{"formula": "triclinic C7H3OClF2", "sg": "P-1", "xc": "r2SCAN+rVV10", "effective electron mass at 5° to the ab-plane normal [m_e]": 3.0, "effective mass of electrons (17° from the normal to the a–c plane) [m_e]": 15, "electron effective mass at 4° from the a axis [m_e]": 26}
{"formula": "tetragonal NaPb2AcS4 (sodium lead actinium sulfide)", "sg": "I4/mmm", "xc": "r2SCAN+rVV10", "me* in the ab plane [m_e]": 0.14, "effective mass of electrons along the crystallographic c axis [m_e]": 0.85}
{"formula": "monoclinic C3H4N4O2", "sg": "P2_1/c", "xc": "r2SCAN+rVV10", "electron m* (∥ b) [m_e]": 3.3, "effective electron mass at 4° to the ab-plane normal [m_e]": 18}
{"formula": "CsNaP3", "sg": "Fmmm", "xc": "r2SCAN+rVV10", "electron mass parallel to the a-axis [m_e]": 0.22, "electron m* (∥ b) [m_e]": 0.77, "effective mass of electrons along the crystallographic c axis [m_e]": 1.7}
{"formula": "Ca2BiSbO6", "sg": "R3", "xc": "r²SCAN", "me* in the ab plane [m_e]": 0.80, "effective mass of electrons along the crystallographic c axis [m_e]": 0.56}
{"formula": "monoclinic CdCo2Br6 (cadmium cobalt bromide)", "sg": "C2/m", "xc": "r2SCAN+U+rVV10", "electron m* (∥ b) [m_e]": 5.5, "conduction-band effective mass along the [101] axis [m_e]": 6.9, "effective electron mass at 13° to the [10−1] direction [m_e]": 12}
{"formula": "K3NbSe4", "sg": "Pnma", "xc": "r2SCAN+rVV10", "electron mass parallel to the a-axis [m_e]": 1.7, "effective mass of electrons along the crystallographic c axis [m_e]": 2.4, "electron m* (∥ b) [m_e]": 3.4}
{"formula": "monoclinic Rb2BeBr4 (rubidium beryllium bromide)", "sg": "P2_1/m", "xc": "r2SCAN+rVV10", "conduction-band effective mass along the [10−1] axis [m_e]": 0.35, "effective electron mass at 20° to the [101] direction [m_e]": 0.37, "electron m* (∥ b) [m_e]": 0.38}
{"formula": "orthorhombic RbBeCrS3 (rubidium beryllium chromium sulfide)", "sg": "Cmcm", "xc": "r²SCAN", "effective mass of electrons along the crystallographic c axis [m_e]": 0.35, "electron mass parallel to the a-axis [m_e]": 5.3}
{"formula": "ScCrS3", "sg": "R-3", "xc": "r²SCAN", "me* in the ab plane [m_e]": 1.1, "effective mass of electrons along the crystallographic c axis [m_e]": 1.9}
{"formula": "Lu2SeS2", "sg": "Immm", "xc": "r2SCAN+rVV10", "electron mass parallel to the a-axis [m_e]": 0.20, "effective mass of electrons along the crystallographic c axis [m_e]": 0.53, "electron m* (∥ b) [m_e]": 1.2}
{"formula": "orthorhombic silicon nitride imide", "sg": "Cmc2_1", "xc": "r²SCAN", "effective mass of electrons along the crystallographic c axis [m_e]": 0.45, "electron m* (∥ b) [m_e]": 0.48, "electron mass parallel to the a-axis [m_e]": 0.50}
{"formula": "ScVCl6", "sg": "C2/c", "xc": "r2SCAN+U+rVV10", "electron m* (∥ b) [m_e]": 5.3, "electron mass parallel to the a-axis [m_e]": 5.5}
{"formula": "monoclinic K2B12F12·2H2O", "sg": "P2_1/c", "xc": "r²SCAN", "electron m* (∥ b) [m_e]": 0.74, "electron effective mass at 16° from the c axis [m_e]": 0.75, "effective mass of conduction electrons along a direction inclined 16° to the reciprocal lattice vector a* [m_e]": 0.80}
{"formula": "orthorhombic Au2SiS3", "sg": "Pnnm", "xc": "r2SCAN+rVV10", "effective mass of electrons along the crystallographic c axis [m_e]": 0.33, "electron mass parallel to the a-axis [m_e]": 0.69, "electron m* (∥ b) [m_e]": 1.0}
{"formula": "tetragonal SrEuTiO4 (strontium europium titanium oxide)", "sg": "I4mm", "xc": "r²SCAN", "me* in the ab plane [m_e]": 1.8}
{"formula": "Na3LiI4", "sg": "Cmmm", "xc": "r2SCAN+rVV10", "electron mass parallel to the a-axis [m_e]": 0.29, "electron m* (∥ b) [m_e]": 0.30, "effective mass of electrons along the crystallographic c axis [m_e]": 0.30}
{"formula": "monoclinic Na3Bi2ScSe6 (sodium bismuth scandium selenide)", "sg": "C2/m", "xc": "r2SCAN+rVV10", "electron mass parallel to the a-axis [m_e]": 0.33, "electron m* (∥ b) [m_e]": 0.34, "effective mass of electrons along the ab-plane normal [m_e]": 9.2}
{"formula": "orthorhombic Tb3GaO6 (terbium gallium oxide)", "sg": "Cmc2_1", "xc": "r²SCAN", "effective mass of electrons along the crystallographic c axis [m_e]": 0.45, "electron mass parallel to the a-axis [m_e]": 0.47, "electron m* (∥ b) [m_e]": 0.48}
{"formula": "monoclinic InSn3Cl7 (indium tin chloride)", "sg": "C2/m", "xc": "r2SCAN+rVV10", "effective mass of conduction electrons along a direction inclined 15° to the reciprocal lattice vector a* [m_e]": 0.60, "electron m* (∥ b) [m_e]": 1.3, "electron effective mass at 15° from the c axis [m_e]": 1.4}
{"formula": "orthorhombic CuCrHfS4 (copper chromium hafnium sulfide)", "sg": "Imma", "xc": "r²SCAN", "electron mass parallel to the a-axis [m_e]": 0.25, "electron m* (∥ b) [m_e]": 0.35, "effective mass of electrons along the crystallographic c axis [m_e]": 0.73}
{"formula": "monoclinic Mn5VO12 (manganese vanadium oxide)", "sg": "C2/m", "xc": "r2SCAN+U+rVV10", "electron effective mass at 3° from the a axis [m_e]": 1.9, "electron m* (∥ b) [m_e]": 2.2, "effective electron mass at 3° to the ab-plane normal [m_e]": 24}
{"formula": "Y3Ag3HfTe8", "sg": "R-3m", "xc": "r2SCAN+rVV10", "me* in the ab plane [m_e]": 0.71, "effective mass of electrons along the crystallographic c axis [m_e]": 0.41}
{"formula": "triclinic C21H15N3O", "sg": "P-1", "xc": "r2SCAN+rVV10", "electron effective mass at 2° from the a axis [m_e]": 6.8}
{"formula": "monoclinic CsKWS4 (cesium potassium tungsten sulfide)", "sg": "P2_1/m", "xc": "r2SCAN+rVV10", "electron m* (∥ b) [m_e]": 0.97, "effective electron mass at 4° to the ab-plane normal [m_e]": 2.8, "electron effective mass at 4° from the a axis [m_e]": 10}
{"formula": "rhombohedral Ba4Nb2WO12 (barium niobium tungsten oxide)", "sg": "R3m", "xc": "r²SCAN", "me* in the ab plane [m_e]": 1.0, "effective mass of electrons along the crystallographic c axis [m_e]": 4.3}
{"formula": "rhombohedral lanthanum tungsten nitride", "sg": "R3m", "xc": "r²SCAN", "me* in the ab plane [m_e]": 0.54, "effective mass of electrons along the crystallographic c axis [m_e]": 0.63}
{"formula": "ε-lutetium sesquisulfide", "xc": "r²SCAN", "me* in the ab plane [m_e]": 0.78, "effective mass of electrons along the crystallographic c axis [m_e]": 2.1}
{"formula": "CsBiO2", "sg": "C2/c", "xc": "r²SCAN", "electron m* (∥ b) [m_e]": 0.90, "electron effective mass at 6° from the c axis [m_e]": 0.92, "effective mass of conduction electrons along a direction inclined 6° to the reciprocal lattice vector a* [m_e]": 1.6}
{"formula": "monoclinic SrYb(CN2)Cl2", "sg": "Cm", "xc": "r²SCAN", "electron m* (∥ b) [m_e]": 0.42, "effective electron mass at 8° to the [101] direction [m_e]": 0.48, "electron effective mass at 23° from the c axis [m_e]": 0.71}
{"formula": "tetragonal Na2EuSiO4", "sg": "I-42m", "xc": "r²SCAN", "me* in the ab plane [m_e]": 0.42, "effective mass of electrons along the crystallographic c axis [m_e]": 0.47}
{"formula": "orthorhombic CsMgAlF6 (cesium magnesium aluminum fluoride)", "sg": "Imma", "xc": "r²SCAN", "electron m* (∥ b) [m_e]": 0.49, "electron mass parallel to the a-axis [m_e]": 0.50, "effective mass of electrons along the crystallographic c axis [m_e]": 0.50}